Crystal, Space group, Functional, top of the filled d band [eV]
BaPtSi3, "I4mm, no. 107", r²SCAN+rVV10, -2.22